Computed values

Task: estimate the r2SCAN result for AcLaRh4 (F-43m, cubic).
Answer: distance to the convex hull 0.0 meV atom⁻¹, energy of cohesion 5.53 eV per atom, density of states at the Fermi level 0.41 per eV per atom, unrenormalized Sommerfeld coefficient γ_0 5.88 mJ/(mol K²), mass per unit volume 11.2 g/cm3 and ΔE_f with SOC -0.668 eV per atom

Task: estimate the r2SCAN result for Ga4IrPdSc2 (Amm2, orthorhombic).
Answer: distance to the convex hull 11 meV atom⁻¹, energy of cohesion 4.63 eV per atom, density of states at the Fermi level 0.49 per eV per atom, unrenormalized Sommerfeld coefficient γ_0 9.28 mJ/(mol K²), mass per unit volume 8.29 g/cm3 and ΔE_f with SOC -0.793 eV per atom

Task: estimate the r2SCAN+rVV10 result for Cs2Li2NbTe4 (C222, orthorhombic).
Answer: distance to the convex hull 55 meV atom⁻¹, energy of cohesion 3.40 eV per atom, density of states at the Fermi level 0.21 per eV per atom, unrenormalized Sommerfeld coefficient γ_0 4.41 mJ/(mol K²), mass per unit volume 4.49 g/cm3 and ΔE_f with SOC -0.999 eV per atom

Task: estimate the r2SCAN result for SrRu2Ga5 (Immm).
Answer: distance to the convex hull 114 meV atom⁻¹, energy of cohesion 3.94 eV per atom, density of states at the Fermi level 0.49 per eV per atom, unrenormalized Sommerfeld coefficient γ_0 9.28 mJ/(mol K²) and mass per unit volume 7.13 g/cm3

Task: estimate the r2SCAN+rVV10 result for Bi6In5 (Immm, orthorhombic).
Answer: distance to the convex hull 97 meV atom⁻¹, energy of cohesion 2.53 eV per atom, density of states at the Fermi level 0.47 per eV per atom, unrenormalized Sommerfeld coefficient γ_0 12.1 mJ/(mol K²), mass per unit volume 9.22 g/cm3 and ΔE_f with SOC 0.050 eV per atom

Q: What does r2SCAN give for Fe2PrSi2 (I4/mmm, tetragonal)?
A: The distance to the convex hull is 9 meV atom⁻¹, the density of states at the Fermi level is 0.30 per eV per atom, the unrenormalized Sommerfeld coefficient γ_0 is 3.55 mJ/(mol K²), the mass per unit volume is 6.12 g/cm3 and the M_tot (excl. 4f) is 5.11 μB per formula unit.

Q: What does r2SCAN+rVV10 give for Br5Cs3I2Tl2 (I4/mmm, tetragonal)?
A: The distance to the convex hull is 27 meV atom⁻¹, the energy of cohesion is 2.78 eV per atom, the density of states at the Fermi level is 0.22 per eV per atom, the unrenormalized Sommerfeld coefficient γ_0 is 6.1 mJ/(mol K²), the mass per unit volume is 4.89 g/cm3 and the ΔE_f with SOC is -1.311 eV per atom.

Q: What does r2SCAN give for ZrTiNi2 (P21/m)?
A: The distance to the convex hull is 5 meV atom⁻¹, the energy of cohesion is 5.34 eV per atom, the density of states at the Fermi level is 0.61 per eV per atom, the unrenormalized Sommerfeld coefficient γ_0 is 5.72 mJ/(mol K²) and the mass per unit volume is 7.08 g/cm3.